Computed values

TmPS (Pnma), at 600 kelvin by r2SCAN -> cubic forces at classical thermal displacements percent of harmonic 23, four phonon percent of heat carrying phonons scattering 10, tunnelling percent of conductivity 7
10H-ZnS, at 600 kelvin by r2SCAN -> cubic forces at classical thermal displacements percent of harmonic 29, four phonon percent of heat carrying phonons scattering 30, tunnelling percent of conductivity 4